DFT results

When Nb2IrAl5 (space group C2/m) is calculated with r²SCAN+D3(BJ)-ATM, the unit cell volume is 250.5 Å³ and the number of atoms in the cell is 16.

When Bi₈Se₃ (space group R3̄m, no. 166) is calculated with HSE06+D3, the unit cell volume (hexagonal axes) is 988.4 Å³, the number of atoms in the cell is 33 and the volume per atom is 29.95 Å³.

We ran SevenNet-0 (machine-learned potential) on goethite (HFeO₂) (space group Pnma, no. 62) and found that its unit-cell volume (Z = 4) is 142.2 Å³.

When SrY₃O₅ (space group Cmcm, no. 63) is calculated with r²SCAN+rVV10, the conventional cell volume (36 atoms) is 526.3 Å³.

When ZrSnS3Se (space group P3m1) is calculated with PET-OMat-S+D3(BJ) (machine-learned potential), the unit cell volume is 137.0 Å³ and the number of formula units Z is 1.

We ran DFT (PBEsol) on Sc₂YAlO₆ (space group Cm, no. 8) and found that its unit cell volume is 239.0 Å³, its number of atoms in the cell is 20 and its volume per atom is 11.95 Å³.

When BaAg₂Ge₃ (space group P6/mmm, no. 191) is calculated with r2SCAN meta-GGA, the cell volume V (6 atoms) is 134.1 Å³.

When YSc₅ZrC₄Sb₂HF (space group R3m, no. 160) is calculated with r2SCAN meta-GGA, the volume of the unit cell (hexagonal axes, Z = 3) is 701.1 Å³.

When ZrSeS (space group P2₁/m, no. 11) is calculated with r²SCAN+rVV10, the unit cell volume is 146.4 Å³ and the number of formula units Z is 2.

When NiAl₅ (space group I4/mcm, no. 140) is calculated with r2SCAN meta-GGA, the volume of the conventional unit cell (24 atoms) is 371.5 Å³.

When ZrGeTe3 (space group Pnma) is calculated with r2SCAN meta-GGA, the volume of the conventional unit cell (20 atoms) is 672.4 Å³.

When paraelectric LiNbO₃ is calculated with DFT (PBE), the unit cell volume (hexagonal axes, Z = 6) is 325.8 Å³.

We ran PET-MAD-S 1.6 (machine-learned potential) on Pt₂Bi₃Sb (space group R3̄, no. 148) and found that its unit cell volume (hexagonal axes, Z = 6) is 903.7 Å³ and its volume per atom is 25.10 Å³.

When KAg2Cl3 (space group Immm) is calculated with r2SCAN meta-GGA, the unit cell volume (Z = 2) is 304.6 Å³.

When MoPt₃ (space group Pmmm, no. 47) is calculated with r²SCAN+SOC, the volume of the conventional unit cell (Z = 1) is 60.68 Å³.

We ran MACE-MPA-0 (machine-learned potential) on Li₁₆Ta₂As₈O (space group R3̄, no. 148) and found that its volume of the unit cell (hexagonal axes) is 1418 Å³ and its number of formula units Z is 3.

When La2Mg16Al (space group R3m) is calculated with r2SCAN meta-GGA, the unit-cell volume (hexagonal axes, 57 atoms) is 1384 Å³ and the volume per atom is 24.28 Å³.

When Ca2MgTe2I2 (space group R-3m) is calculated with HSE06+D3, the conventional cell volume (hexagonal axes) is 665.1 Å³ and the number of formula units Z is 3.

We ran DFT (PBE) on AgGaTe2 (space group I-42d) and found that its cell volume is 506.3 Å³ and its number of formula units Z is 4.

When Zr3Pd3Bi4 (space group I-43d) is calculated with DFT (PBE), the volume of the unit cell is 905.2 Å³ and the number of atoms in the cell is 40.

We ran r2SCAN meta-GGA on Ba₃Mo₂As₄ (space group Cmmm, no. 65) and found that its unit cell volume is 1585 Å³ and its number of formula units Z is 6.

When AlCu (space group P6₃/mmc, no. 194) is calculated with DFT (PBEsol), the cell volume V (Z = 2) is 61.05 Å³.

We ran r2SCAN meta-GGA on Cr6AlGaN2 (space group Fm-3m) and found that its unit cell volume is 437.4 Å³ and its number of formula units Z is 4.

We ran r2SCAN meta-GGA on Tl₂Pb₃O₄ (space group C2/c, no. 15) and found that its unit cell volume is 913.0 Å³ and its number of atoms in the cell is 36.